Compound  Space group  Theory  Result
Zr2Zn2Ga  Cmmm, no. 65  r²SCAN  orbital-resolved DOS at EF for Zr 4d (eV⁻¹ per Zr atom) 0.80; orbital-resolved DOS at EF for Zn 3d (eV⁻¹ per Zn atom) 0.017; orbital-resolved DOS at EF for Ga 4s (eV⁻¹ per Ga atom) 0.009; orbital-resolved DOS at EF for Ga 4p (eV⁻¹ per Ga atom) 0.19
Ac2Au4ZnSi3  P-4m2, no. 115  r²SCAN  orbital-resolved DOS at EF for Ac 6d (eV⁻¹ per Ac atom) 0.62; orbital-resolved DOS at EF for Ac 5f (eV⁻¹ per Ac atom) 0.12; orbital-resolved DOS at EF for Au 5d (eV⁻¹ per Au atom) 0.098; orbital-resolved DOS at EF for Zn 3d (eV⁻¹ per Zn atom) 0.008; orbital-resolved DOS at EF for Si 3p (eV⁻¹ per Si atom) 0.32
BaIrO3  Cmcm  r²SCAN  orbital-resolved DOS at EF for Ba 5d (eV⁻¹ per Ba atom) 0.019; orbital-resolved DOS at EF for Ir 5d (eV⁻¹ per Ir atom) 0.88; orbital-resolved DOS at EF for O 2p (eV⁻¹ per O atom) 0.20
Rb2Mg5Tl3  I4/mmm, no. 139  r²SCAN  orbital-resolved DOS at EF for Tl 6s (eV⁻¹ per Tl atom) 0.026; orbital-resolved DOS at EF for Tl 6p (eV⁻¹ per Tl atom) 1.31
Li2Rh2P  P4/mbm, no. 127  r²SCAN  orbital-resolved DOS at EF for Rh 4d (eV⁻¹ per Rh atom) 0.40; orbital-resolved DOS at EF for P 3p (eV⁻¹ per P atom) 0.29
MgRh5Zn4  P4/mmm, no. 123  r²SCAN  orbital-resolved DOS at EF for Rh 4d (eV⁻¹ per Rh atom) 0.71; orbital-resolved DOS at EF for Zn 3d (eV⁻¹ per Zn atom) 0.023
Pd3In2Sb  Cmcm, no. 63  r²SCAN  orbital-resolved DOS at EF for Pd 4d (eV⁻¹ per Pd atom) 0.25; orbital-resolved DOS at EF for In 5s (eV⁻¹ per In atom) 0.076; orbital-resolved DOS at EF for In 5p (eV⁻¹ per In atom) 0.41; orbital-resolved DOS at EF for Sb 5s (eV⁻¹ per Sb atom) 0.059; orbital-resolved DOS at EF for Sb 5p (eV⁻¹ per Sb atom) 0.66
SnSe  Fmm2, no. 42  r2SCAN+rVV10  orbital-resolved DOS at EF for Sn 5s (eV⁻¹ per Sn atom) 0.020; orbital-resolved DOS at EF for Sn 5p (eV⁻¹ per Sn atom) 0.040; orbital-resolved DOS at EF for Se 4p (eV⁻¹ per Se atom) 0.024
Ca3Mg2Sn4  C2/m, no. 12  r²SCAN  orbital-resolved DOS at EF for Ca 3d (eV⁻¹ per Ca atom) 0.17; orbital-resolved DOS at EF for Sn 5s (eV⁻¹ per Sn atom) 0.028; orbital-resolved DOS at EF for Sn 5p (eV⁻¹ per Sn atom) 0.25
Rb2Te2Se3  C2/m, no. 12  r2SCAN+rVV10  orbital-resolved DOS at EF for Te 5s (eV⁻¹ per Te atom) 0.022; orbital-resolved DOS at EF for Te 5p (eV⁻¹ per Te atom) 0.67; orbital-resolved DOS at EF for Se 4p (eV⁻¹ per Se atom) 0.16
LaRh2GaSb  P4/nmm, no. 129  r²SCAN  orbital-resolved DOS at EF for Sb 5p (eV⁻¹ per Sb atom) 0.47
Ag3Sc2SnSe6  C2/m, no. 12  r²SCAN  orbital-resolved DOS at EF for Ag 4d (eV⁻¹ per Ag atom) 0.052; orbital-resolved DOS at EF for Sc 3d (eV⁻¹ per Sc atom) 0.15; orbital-resolved DOS at EF for Sn 5s (eV⁻¹ per Sn atom) 0.47; orbital-resolved DOS at EF for Sn 5p (eV⁻¹ per Sn atom) 0.036; orbital-resolved DOS at EF for Se 4p (eV⁻¹ per Se atom) 0.17
Pt5HgP  P4/mmm  r²SCAN  orbital-resolved DOS at EF for Pt 5d (eV⁻¹ per Pt atom) 0.42; orbital-resolved DOS at EF for Hg 5d (eV⁻¹ per Hg atom) 0.031; orbital-resolved DOS at EF for P 3p (eV⁻¹ per P atom) 0.18
La2Zn5Al3  Ibam  r²SCAN  orbital-resolved DOS at EF for La 5d (eV⁻¹ per La atom) 0.70; orbital-resolved DOS at EF for La 4f (eV⁻¹ per La atom) 0.071; orbital-resolved DOS at EF for Zn 3d (eV⁻¹ per Zn atom) 0.010; orbital-resolved DOS at EF for Al 3p (eV⁻¹ per Al atom) 0.29
Ti4SiP  P4/mcc, no. 124  r²SCAN  orbital-resolved DOS at EF for Ti 3d (eV⁻¹ per Ti atom) 0.61; orbital-resolved DOS at EF for Si 3p (eV⁻¹ per Si atom) 0.058; orbital-resolved DOS at EF for P 3p (eV⁻¹ per P atom) 0.051
Mg2Zn3Ga4  Fmmm  r²SCAN  orbital-resolved DOS at EF for Zn 3d (eV⁻¹ per Zn atom) 0.011; orbital-resolved DOS at EF for Ga 4s (eV⁻¹ per Ga atom) 0.12; orbital-resolved DOS at EF for Ga 4p (eV⁻¹ per Ga atom) 0.31
TiMnRuIr  F-43m, no. 216  r²SCAN  orbital-resolved DOS at EF for Ti 3d (eV⁻¹ per Ti atom) 0.90; orbital-resolved DOS at EF for Mn 3d (eV⁻¹ per Mn atom) 0.46; orbital-resolved DOS at EF for Ru 4d (eV⁻¹ per Ru atom) 0.84; orbital-resolved DOS at EF for Ir 5d (eV⁻¹ per Ir atom) 0.53
Nb4Cr5MnFe2  Amm2, no. 38  r²SCAN  orbital-resolved DOS at EF for Nb 4d (eV⁻¹ per Nb atom) 0.76; orbital-resolved DOS at EF for Cr 3d (eV⁻¹ per Cr atom) 0.86; orbital-resolved DOS at EF for Mn 3d (eV⁻¹ per Mn atom) 0.64; orbital-resolved DOS at EF for Fe 3d (eV⁻¹ per Fe atom) 0.76
RhAuZn  P63/mmc, no. 194  r²SCAN  orbital-resolved DOS at EF for Rh 4d (eV⁻¹ per Rh atom) 0.28; orbital-resolved DOS at EF for Au 5d (eV⁻¹ per Au atom) 0.051; orbital-resolved DOS at EF for Zn 3d (eV⁻¹ per Zn atom) 0.005
LaCoIn2Te  P4/mmm, no. 123  r2SCAN+rVV10  orbital-resolved DOS at EF for La 5d (eV⁻¹ per La atom) 0.17; orbital-resolved DOS at EF for La 4f (eV⁻¹ per La atom) 0.067; orbital-resolved DOS at EF for Co 3d (eV⁻¹ per Co atom) 0.12; orbital-resolved DOS at EF for In 5s (eV⁻¹ per In atom) 0.010; orbital-resolved DOS at EF for In 5p (eV⁻¹ per In atom) 0.24; orbital-resolved DOS at EF for Te 5s (eV⁻¹ per Te atom) 0.004
Ba2PtP3  P21/c  r2SCAN+rVV10  orbital-resolved DOS at EF for Ba 5d (eV⁻¹ per Ba atom) 0.31; orbital-resolved DOS at EF for Pt 5d (eV⁻¹ per Pt atom) 0.41; orbital-resolved DOS at EF for P 3p (eV⁻¹ per P atom) 0.44
ScTi2TaN4  P2/m, no. 10  r²SCAN  orbital-resolved DOS at EF for Sc 3d (eV⁻¹ per Sc atom) 0.25; orbital-resolved DOS at EF for Ti 3d (eV⁻¹ per Ti atom) 0.87; orbital-resolved DOS at EF for Ta 5d (eV⁻¹ per Ta atom) 0.55; orbital-resolved DOS at EF for N 2p (eV⁻¹ per N atom) 0.11
V3W2Si3  Ibam, no. 72  r²SCAN  orbital-resolved DOS at EF for V 3d (eV⁻¹ per V atom) 1.10; orbital-resolved DOS at EF for W 5d (eV⁻¹ per W atom) 0.65; orbital-resolved DOS at EF for Si 3p (eV⁻¹ per Si atom) 0.10
RuGa6  Cmcm, no. 63  r²SCAN  orbital-resolved DOS at EF for Ru 4d (eV⁻¹ per Ru atom) 0.31; orbital-resolved DOS at EF for Ga 4s (eV⁻¹ per Ga atom) 0.066; orbital-resolved DOS at EF for Ga 4p (eV⁻¹ per Ga atom) 0.12